Calculated properties

Task: estimate the r²SCAN result for Pd3Au4Zn (C2/m, monoclinic).
Answer: distance to the convex hull 85 meV per atom, E_coh 3.60 eV/atom, density of states at the Fermi level 0.36 per eV per atom, γ_band 6.72 mJ/(mol K²), density 15.17 g/cm³ and formation energy with SOC -0.172 eV/atom

Task: estimate the r2SCAN+rVV10 result for Ba4SbAs2 (I-42d).
Answer: distance to the convex hull 53 meV per atom, E_coh 3.84 eV/atom, density of states at the Fermi level 1.14 per eV per atom, γ_band 18.90 mJ/(mol K²), density 5.30 g/cm³ and formation energy with SOC -1.302 eV/atom

Q: What does r2SCAN+rVV10 give for KNiAs (C2/m, monoclinic)?
A: The distance to the convex hull is 26 meV per atom, the E_coh is 3.38 eV/atom, the density of states at the Fermi level is 0.54 per eV per atom, the γ_band is 3.84 mJ/(mol K²) and the density is 3.91 g/cm³.

Q: What does r²SCAN give for TaNbW6 (P4/mmm, tetragonal)?
A: The distance to the convex hull is 3 meV per atom, the E_coh is 7.85 eV/atom, the density of states at the Fermi level is 0.39 per eV per atom, the γ_band is 7.28 mJ/(mol K²), the density is 17.52 g/cm³ and the formation energy with SOC is -0.071 eV/atom.